First-principles data

| Compound | Space group | System | Functional | Remark | Result |
|---|---|---|---|---|---|
| MgCdZnTe₃ | R3m, No. 160 | - | DFT (PBEsol) | doubtful | orientationally averaged electronic relative permittivity εr,∞ 7.686; isotropic average of the lattice thermal conductivity tensor at room temperature 4.345 W/m-K; κL perpendicular to c at room temperature 4.736 W/m-K; phonon thermal conductivity along the c-axis at room temperature 3.563 W/m-K; directionally averaged lattice thermal conductivity at room temperature without isotope scattering 4.439 W/m-K; long-wavelength index of refraction (isotropic average) 2.772 |
| Ag2AuF3 | C2/m | - | r2SCAN meta-GGA | - | average net Bader charge per Ag atom 0.91 e; average net Bader charge per Au atom 0.23 e; average net Bader charge per F atom -0.68 e |
| (111) Cu₃GeS₄ surface | I4̄2m, No. 121 | - | r2SCAN meta-GGA | - | surface energy γ 0.6 J m-2 |
| Sr₂Zn₅In | Cmcm, No. 63 | - | r2SCAN meta-GGA | - | density of states at the Fermi energy 0.54 per eV per atom |
| Al₂Si₄O₁₀(O₂) | P1̄, No. 2 | - | DD-RSH-CAM | - | calculated DD-RSH-CAM direct–fundamental gap difference Eg,dir − Eg 0.00 eV |
| BaMg₂As₂ (0001)/MgSiAs₂ (100) stack | - | - | r²SCAN+rVV10 | - | W_sep 1.24 J m-2; shortest interfacial contact distance 2.28 Å; interface dipole barrier -1.05 eV |
| NaBiMnF6 | P-31c | - | HSE06 hybrid DFT | - | calculated smallest direct band-gap energy Eg,dir 4.86 eV; calculated energy gap including spin-orbit interaction 4.03 eV |
| ZrTe₅ | Cmcm, No. 63 | 600 K | r²SCAN+rVV10 | - | median speed of the phonons responsible for heat conduction along the easiest heat-flow direction 1.3 km s⁻¹; median phonon lifetime (heat-carrying modes, κ_max direction) 4.0 ps |
| chalcopyrite LiAlTe₂ | - | - | r²SCAN+rVV10 | - | compression modulus 32 GPa |
| Mn₃VO₈ | Cmc2₁, No. 36 | - | r²SCAN+U | - | specific heat capacity at constant volume cV (T = 298 K) 0.609 J/g·K |
| Ca₃AlAs₃ | Pnma, No. 62 | - | TASK | - | calculated energy difference ΔEg between the smallest direct and fundamental band gaps in TASK 0.00 eV |
| La₂FeIr₄P₃ | P4̄m2, No. 115 | - | r2SCAN meta-GGA | - | N_5d(EF) of La in states/(eV·La atom) 0.35; N_4f(EF) of La in states/(eV·La atom) 0.075; N_3d(EF) of Fe in states/(eV·Fe atom) 0.44; N_5d(EF) of Ir in states/(eV·Ir atom) 0.24; N_3p(EF) of P in states/(eV·P atom) 0.15 |
| ordered Ga₁.₅Al₀.₅O₃ | P1̄, No. 2 | nitrogen on the oxygen site, 2i position, fractional coordinates 0.45, 0.35, 0.94 | HSE06 hybrid DFT | further charges may be stable | transition level ε(0/−1) measured from the VBM 1.77 eV; transition level ε(0/−1) measured down from the CBM 2.86 eV |
| Mn₃Pd₁₂Ge | P4/mmm, No. 123 | - | r2SCAN meta-GGA | - | ΔHf -0.4 eV atom⁻¹ |
| MnRuZn4 | P4/mmm | - | PBEsol+DMFT | - | largest persistent d-electron local moment in the paramagnet 2.799 μB; largest unscreened (instantaneous) d-shell local moment 3.093 μB |
| Zn₂HfO₄ | Imma, No. 74 | - | r²SCAN+rVV10 | - | atomic volume 12 Å³/atom |
| BiInSb₂S₆ | R3m, No. 160 | - | HSE06+D3(BJ) | - | lowest zone-center optical phonon frequency (negative if imaginary) 22.53 cm⁻¹ |
| Sr₂InF₇ | P2₁/c, No. 14 | 300 K | r2SCAN meta-GGA | - | κL 1.7 W/m-K; isotopically pure lattice thermal conductivity 1.7 W/m-K; phonon thermal conductivity for a grain size of 100 nm 1.5 W/m-K; lattice thermal diffusivity αL 0.64 mm²/s; isochoric heat capacity Cv 2.62 MJ/(m³ K); specific-heat-weighted anharmonic phonon linewidth in percent of frequency 4.8 |
| Rb₂PtAs₂ | Cmcm, No. 63 | - | r²SCAN+rVV10 | - | shear modulus 12.2 GPa; tensile modulus 31.2 GPa; lateral contraction ratio ν 0.29; calculated density 5.73 g cm⁻³; bulk modulus (K) 23.9 GPa; AU 0.68 |
| spinel CoCr₂O₄ | - | - | r²SCAN+U | - | shear modulus 83 GPa; tensile modulus 217 GPa |
| Sc₄Bi₃Se | Cmmm, No. 65 | - | r2SCAN meta-GGA | - | plasma frequency 3.2 eV; root-mean-square Fermi velocity 0.54 ×10⁶ m/s; logarithmic moment ωln of the Eliashberg function 16 meV; coupling-weighted RMS phonon energy 18 meV; λ⟨ω²⟩ 81 meV²; λ-weighted median phonon energy 18 meV |
| ZrGe (001)/SiTe₂ (101̄0) stack | - | - | r²SCAN+rVV10 | - | W_sep 1.79 J m-2; shortest interfacial contact distance 2.87 Å; contact potential Vc -0.756 eV |
| WMn₄Ru | F4̄3m, No. 216 | - | r2SCAN meta-GGA | - | volume-normalised absorption cross-section of a small spherical particle in water over 400–700 nm 8.8 μm²/μm³; volume-normalised absorption cross-section of a small spherical particle in water over 700–1350 nm 2.5 μm²/μm³ |
| MgGeN₂ | R3m, No. 160 | - | PET-MAD-S 1.6 (machine-learned potential) | - | C44 64.62 GPa; isotropic Poisson ratio (VRH) 0.250; polycrystalline P-wave velocity 7.497 km s⁻¹; isotropic aggregate VS 4.328 km s⁻¹; θD from elastic constants 626.0 K |